CuSb (P2_1/m) was studied in AM05, where its density of electronic states g(E) within roughly 0.2 eV on either side of the Fermi level equals 0.416 states/eV per atom and its average vF equals 9.480 10⁵ m/s.

The (100) surface plane of TiV3 (P4/nmm) (4.5 Å thin film) was studied in PBEsol, where its density of electronic states g(E) within roughly 0.2 eV on either side of the Fermi level equals 1.276 states/eV per atom.

Within WC, Ca2RuIrGaSi (Pmm2) ([010], [100] shear strain component = +4.5%) is found to have a density of electronic states g(E) within roughly 0.2 eV on either side of the Fermi level of 0.307 states/eV per atom.

Within PBEsol, the (110) surface plane of V8AlGe2 (C2/m) (7.9 Å thin film) is found to have a density of electronic states g(E) within roughly 0.2 eV on either side of the Fermi level of 1.132 states/eV per atom.

CoPt8 (I4/mmm) was studied in LDA, where its density of electronic states g(E) within roughly 0.2 eV on either side of the Fermi level equals 1.490 states/eV per atom, its spin polarization ratio near the Fermi energy equals -34.56 % and its maximum local spin moment equals 2.005 μB.

The (110) surface plane of TaNbVW (F-43m) (11.2 Å thin film) was studied in HSE06, where its density of electronic states g(E) within roughly 0.2 eV on either side of the Fermi level equals 0.907 states/eV per atom.

Ba2Ag2SnAs (P-6m2) was studied in HSE06, where its density of electronic states g(E) within roughly 0.2 eV on either side of the Fermi level equals 0.382 states/eV per atom.

MnAl (P4/mmm) was studied in BEEF-vdW, where its density of electronic states g(E) within roughly 0.2 eV on either side of the Fermi level equals 0.993 states/eV per atom, its average vF equals 2.601 10⁵ m/s, its spin polarization ratio near the Fermi energy equals -76.08 % and its maximum local spin moment equals 1.913 μB. Measurements on MnAl (τ, P4/mmm) find an ordered moment of 1.94 μB (for Mn).

Within r2SCAN, Ca3Ag2Ga (P4/mmm) (+1% biaxial strain in the (100) plane) is found to have a density of electronic states g(E) within roughly 0.2 eV on either side of the Fermi level of 0.568 states/eV per atom, a strain-induced change in total energy of 1.293 meV atom⁻¹ and an average of the two in-plane principal stresses (tension taken as positive) of 0.849 GPa.

The (010) surface plane of Pd5Au (C2/m) (4.1 Å thin film) was studied in HSE12s (remark: doubtful), where its density of electronic states g(E) within roughly 0.2 eV on either side of the Fermi level equals 0.793 states/eV per atom.

Zr2NbRh (P4/mmm) was studied in r2SCAN, where its density of electronic states g(E) within roughly 0.2 eV on either side of the Fermi level equals 0.969 states/eV per atom and its average vF equals 3.547 10⁵ m/s.

Within HSE06, AuPd (Pmmn) (fixed AuCu cell) (remark: doubtful: it relaxed to a cell whose proportions differ from the given one's by over 8%) is found to have a density of electronic states g(E) within roughly 0.2 eV on either side of the Fermi level of 0.365 states/eV per atom and an average vF of 7.008 10⁵ m/s.

Within MN12-L, Y4As3Sb (Cmmm) is found to have a density of electronic states g(E) within roughly 0.2 eV on either side of the Fermi level of 0.087 states/eV per atom.

Within r2SCAN, CuTlTe2 (I-42d) (fixed CuInTe2 cell) is found to have a density of electronic states g(E) within roughly 0.2 eV on either side of the Fermi level of 0.062 states/eV per atom.

Ca2PtGaN (P4/mmm) was studied in LDA, where its density of electronic states g(E) within roughly 0.2 eV on either side of the Fermi level equals 0.639 states/eV per atom.

A film with its surfaces parallel to the (110) planes of MnNi3Ga (~8 Å thick, indexed on the ordered crystal's axes, outermost Ni replaced by Pt) was studied in PBEsol (remark: doubtful: the cells may differ in a second way, such as a distortion that only some of them made, so their differences needn't come from the stated change), where its density of electronic states g(E) within roughly 0.2 eV on either side of the Fermi level equals 0.735 states/eV per atom, its spin polarization ratio near the Fermi energy equals -18.18 % and its maximum local spin moment equals 3.762 μB.

Within optPBE-vdW, tetragonal Nb4N3 (+0.75% uniaxial deformation along [110]) is found to have a density of electronic states g(E) within roughly 0.2 eV on either side of the Fermi level of 0.405 states/eV per atom.

Within optB88-vdW, ScPt6Ga (P4/mmm) is found to have a density of electronic states g(E) within roughly 0.2 eV on either side of the Fermi level of 0.659 states/eV per atom.

Within optB88-vdW, Sn7C (Pm) is found to have a density of electronic states g(E) within roughly 0.2 eV on either side of the Fermi level of 0.227 states/eV per atom.

Within HSE06, ZrRh (Pnma) (on the lattice of ZrAl) is found to have a density of electronic states g(E) within roughly 0.2 eV on either side of the Fermi level of 0.449 states/eV per atom.

AsTe3 (P4/mmm) was studied in N12, where its density of electronic states g(E) within roughly 0.2 eV on either side of the Fermi level equals 0.528 states/eV per atom and its average vF equals 12.58 10⁵ m/s.

Within r²SCAN+SOC, CsWBr6 (R-3m) ((0001) biaxial strain, ε = +1.5%) is found to have a density of electronic states g(E) within roughly 0.2 eV on either side of the Fermi level of 1.084 states/eV per atom, a strain-induced change in total energy of 1.073 meV atom⁻¹ and an average of the two in-plane principal stresses (tension taken as positive) of 0.274 GPa.

TaW4Cr4 (I4/mmm) was studied in vdW-DF-cx, where its density of electronic states g(E) within roughly 0.2 eV on either side of the Fermi level equals 0.556 states/eV per atom.

TaNbCo4Al2 (P4/mmm) was studied in OFR2, where its density of electronic states g(E) within roughly 0.2 eV on either side of the Fermi level equals 0.238 states/eV per atom, its spin polarization ratio near the Fermi energy equals 99.93 % and its maximum local spin moment equals 1.050 μB.